First-principles data

formula  space group  method  remark  result
BaGd<sub>2</sub>ZnO<sub>5</sub>  Pnma, no. 62  r2SCAN+rVV10  in its own antiferromagnetic order  magnetic moment per formula unit 0.00 μB
Ge<sub>2</sub>Te  P3m1, no. 156  r2SCAN+rVV10  the magnetic order is undecided  net moment 0.02 μB/formula unit
rhombohedral CrCl3  R-3  DFT (LDA)  -  M<sub>tot</sub> 3.0 μB per formula unit
CaCu9Sn4  I4/mcm  DFT-r2SCAN  -  M<sub>tot</sub> 0.00 μB per formula unit
RbLaHf<sub>2</sub>O<sub>6</sub>  P4/mmm, no. 123  r2SCAN+rVV10  -  magnetic moment 0.00 μB/formula unit
UNiOs<sub>2</sub>  Fm-3m, no. 225  DFT-r2SCAN  -  net magnetic moment 0.00 μB per formula unit
TaReB  Cmcm  DFT-PBE  -  total spin moment 0.00 μB/formula unit
Pb2MnNSb  P4/mmm  DFT-r2SCAN  not the ground state  total spin moment 4.41 μB/formula unit
ScCrPd<sub>6</sub>  P4/mmm, no. 123  DFT-r2SCAN  -  total magnetic moment 0.00 μB/formula unit
CdFeO<sub>2</sub>  P4/mmm, no. 123  LDA (VWN)  another spin order may be lower  magnetic moment 3.16 μB per formula unit
Na<sub>2</sub>TlSnBr<sub>6</sub>  R3, no. 146  r2SCAN+rVV10  -  magnetic moment 0.00 μB/formula unit
SrTe<sub>2</sub>O<sub>6</sub>  P3, no. 143  DFT-r2SCAN  -  magnetic moment 0.00 μB/formula unit
MgCd<sub>2</sub>MnTe<sub>4</sub>  Pmm2, no. 25  DFT-r2SCAN  -  total magnetic moment per formula unit 0.00 μB
HgIn<sub>2</sub>Ga  R-3m, no. 166  DFT-r2SCAN  -  magnetic moment 0.00 μB per formula unit
L12 FeNi<sub>3</sub>  -  WC  -  magnetic moment per formula unit 4.71 μB
TlCoF<sub>6</sub>  R-3, no. 148  rMS-RPBEl  another spin order may be lower  M<sub>tot</sub> 4.0 μB per formula unit